formula & symmetry & system & method & remark & result \\
\hline
HZO & Pc & +1% (001) biaxial strain & PBEsol & - & lowest optical phonon frequency at Γ (imaginary shown as negative) 120.9 cm⁻¹; mean high-frequency relative permittivity 5.331; direction-averaged n(0) 2.309 \\
Ni6SbAs & P4/mmm & - & r²SCAN & - & avg. Bader vol. (Ni) 10.9 Å3; avg. Bader vol. (Sb) 16.1 Å3; avg. Bader vol. (As) 14.3 Å3 \\
Ca$_3$SnTe$_4$ & P4/mmm & hole-type charge carriers & r2SCAN + spin-orbit coupling & The undoped crystal's own electrons and holes change the coefficient by 10 μV/K or more up to 10¹⁸ per cm³ at 900 K, and the second set's often at heavier doping and lower temperature too. Those values hang on the gap, and on giving electrons and holes the same relaxation time. r2SCAN usually makes a gap too narrow. HSE06 gives these bands a gap of 0.86 eV & max. power factor/τ (Seebeck magnitude ≥ 100 μV/K, T = 900 K) 23 ×10¹⁰ W/(m K² s) \\
ZrPd6Cu & P4/mmm & - & r²SCAN & - & volume 15.1 Å^3/atom \\